DFT results

Gd3Pt2In3 in P-62m was studied in r2SCAN, where its energy above hull equals 26 meV/atom, its cohesive energy equals 4.78 eV/atom, its states at Fermi level equals 0.57 per eV per atom, its unenhanced Sommerfeld coefficient equals 10.80 mJ/(mol K²), its density equals 10.51 g/cm³ and its formation energy with spin-orbit coupling equals -0.935 eV/atom.